Calculated properties

Cu3ZnAl2 [Imma]
functional: DFT-r2SCAN
unit cell volume (24 atoms): 304.7 Å³

CsGdSnS4 [P2_1]
functional: r2SCAN+rVV10
unit cell volume: 409.5 Å³
number of formula units Z: 2
volume per atom: 29.25 Å³

magnesium dititanate [C2/c]
functional: DFT-r2SCAN
unit cell volume: 336.3 Å³
number of atoms in the cell: 32

half-Heusler LiMgP [F-43m]
functional: DFT-r2SCAN
unit cell volume (Z = 4): 213.5 Å³
volume per atom: 17.79 Å³

KSb2Se4 [P-1]
functional: r2SCAN+rVV10
unit cell volume (Z = 2): 408.0 Å³

Pt8CoAuZn6 [Cmmm]
functional: DFT-PBEsol
remark: doubtful: it relaxed to a cell whose proportions differ from the given one's by over 8%
unit cell volume (Z = 2): 453.4 Å³

TaWN2 [P3m1]
functional: SevenNet-l3i5 (machine-learned potential)
unit cell volume (Z = 1): 50.00 Å³
volume per atom: 12.50 Å³

La2Au3Sn6 [I4mm]
functional: DFT-PBEsol
unit cell volume: 551.4 Å³
number of formula units Z: 2

SnSi2O6 [C222]
functional: DFT-r2SCAN
unit cell volume (Z = 2): 291.0 Å³

Dy2MgS4 [Cmc2_1]
functional: DFT-r2SCAN
unit cell volume: 604.0 Å³
number of atoms in the cell: 28

AlBN2 [Pmc2_1]
functional: DFT (LDA)
unit cell volume: 63.08 Å³
number of formula units Z: 2
volume per atom: 7.885 Å³

Sr2RhAuN [P4/mmm]
functional: DFT-HSE06
unit cell volume: 110.1 Å³
number of formula units Z: 1
volume per atom: 22.02 Å³

TiCuSi [P6_3/mmc]
functional: SevenNet-0 (machine-learned potential)
unit cell volume (6 atoms): 78.78 Å³

GaAs [R-3m]
functional: PET-OMAD-S (machine-learned potential)
unit cell volume (hexagonal axes, Z = 6): 276.5 Å³
volume per atom: 23.05 Å³

MgSnO3 [C2/m]
functional: DFT-PBEsol
unit cell volume: 237.1 Å³
number of formula units Z: 4

γ-GaSe [R3m]
functional: SCAN+rVV10
unit cell volume (hexagonal axes, 12 atoms): 292.7 Å³